Calculated properties

intermetallic MoV₂ [Fd-3m]
functional: r2SCAN
remark: without LO-TO splitting
highest phonon wavenumber at q = 0 (without LO–TO splitting): 444 cm-1